First-principles data

According to DFT (r2SCAN), VZnCd2In3 in C2/m has a volume of the unit cell (Z = 2) of 294.4 Å³ and a volume per atom of 21.03 Å³.

According to DFT-PBEsol, orthorhombic MgCdZnHgTe4 in #25 has a volume of the unit cell (8 atoms) of 258.3 Å³.

At the PET-MAD-S 1.6 (machine-learned potential) level, SeTiO4 in Cmmm shows a volume of the unit cell (12 atoms) of 131.2 Å³.

According to PET-OMat-S (machine-learned potential), orthorhombic NiAgIn2 in #44 has a volume of the unit cell of 154.4 Å³, a number of formula units Z of 2 and a volume per atom of 19.30 Å³.

According to PET-OMat-S (machine-learned potential), MnFe6Pt in P4/mmm has a volume of the unit cell (8 atoms) of 98.02 Å³.

According to DFT (r2SCAN), cubic BiCu7O12 in #204 has a volume of the unit cell of 384.4 Å³ and a number of atoms in the cell of 40.

At the PBE0 level, monoclinic CsK5B12O20Br2 in #6 shows a volume of the unit cell of 541.2 Å³ and a number of atoms in the cell of 40.

At the DFT-PBE level, tetragonal NbCr2RuC2 in #99 shows a volume of the unit cell of 67.60 Å³ and a number of formula units Z of 1.

At the MACE-MPA-0 (machine-learned potential) level, tetragonal SrPb2SnO in #123 shows a volume of the unit cell of 129.4 Å³ and a number of atoms in the cell of 5.

According to r2SCAN+U, Na2Mn(SO4)2 in C2/c has a volume of the unit cell (Z = 4) of 634.4 Å³.

According to optB86b-vdW, monoclinic (NO2)PF6 in #12 has a volume of the unit cell of 239.0 Å³, a number of atoms in the cell of 20 and a volume per atom of 11.95 Å³.

At the PET-OMat-S (machine-learned potential) level, tetragonal Sr2MnO2Cl2 in #139 shows a volume of the unit cell (14 atoms) of 270.8 Å³.

According to DFT-PBE, Mn4Fe8Ge3Si in R-3m has a volume of the unit cell (hexagonal axes) of 545.8 Å³, a number of formula units Z of 3 and a volume per atom of 11.37 Å³.

According to DFT-PBEsol, NiCo3B2 in Fmm2 has a volume of the unit cell of 200.6 Å³ and a number of atoms in the cell of 24.

According to hybrid DFT (HSE06), cubic Mg6NiO8 in #225 has a volume of the unit cell of 576.0 Å³ and a number of atoms in the cell of 60.

At the MACE-MPA-0 (machine-learned potential) level, rhombohedral Sc3InO6 in #146 shows a volume of the unit cell (hexagonal axes, 30 atoms) of 369.3 Å³.

According to DFT (LDA), CaZrP2 in R-3m has a volume of the unit cell (hexagonal axes) of 239.3 Å³ and a number of atoms in the cell of 12.

According to DFT (r2SCAN), tetragonal MgZn4O5 in #119 has a volume of the unit cell of 236.0 Å³ and a number of formula units Z of 2.

According to DFT-PBE, hexagonal Ni3P in #182 has a volume of the unit cell of 99.63 Å³, a number of formula units Z of 2 and a volume per atom of 12.45 Å³.

According to SevenNet-l3i5 (machine-learned potential), monoclinic ScInAlN3 in #12 has a volume of the unit cell (24 atoms) of 268.8 Å³.

At the PET-OMat-S (machine-learned potential) level, orthorhombic ZrGe3O8 in #21 shows a volume of the unit cell of 283.0 Å³ and a number of atoms in the cell of 24.

According to hybrid DFT (HSE06), RuPtNi3Al3 in Amm2 has a volume of the unit cell of 198.9 Å³ and a number of atoms in the cell of 16.

According to MACE-MPA-0 (machine-learned potential), cubic Pb2MgWO6 in #225 has a volume of the unit cell of 528.6 Å³ and a number of formula units Z of 4.

At the DFT (r2SCAN) level, tetragonal HfCu2 in #139 shows a volume of the unit cell of 89.04 Å³, a number of formula units Z of 2 and a volume per atom of 14.84 Å³.

According to PET-OMAD-S (machine-learned potential), tetragonal Rb2AgBiBr6 in #123 has a volume of the unit cell of 359.4 Å³, a number of formula units Z of 1 and a volume per atom of 35.94 Å³.

According to PET-MAD-S 1.6 (machine-learned potential), HfGeN2 in C2/m has a volume of the unit cell of 213.5 Å³ and a number of atoms in the cell of 16.

At the DFT-PBEsol level, chalcopyrite GaAlAs2 in #122 shows a volume of the unit cell of 365.1 Å³ and a number of formula units Z of 4.

At the DFT (r2SCAN) level, tetragonal SrMgSb in #139 shows a volume of the unit cell (12 atoms) of 356.4 Å³ and a volume per atom of 29.70 Å³.

At the PBE+D3(BJ) level, triclinic SbAsP2 in #1 shows a volume of the unit cell (4 atoms) of 85.32 Å³.

According to DFT (r2SCAN), tetragonal Nb2RuB2 in #127 has a volume of the unit cell (10 atoms) of 118.6 Å³.

At the SevenNet-l3i5 (machine-learned potential) level, CuAu-ordered InCuTe2 shows a volume of the unit cell of 125.1 Å³, a number of formula units Z of 1 and a volume per atom of 31.28 Å³.

At the DFT (r2SCAN) level, tetragonal Ti4Nb4Rh in #139 shows a volume of the unit cell of 302.9 Å³ and a number of formula units Z of 2.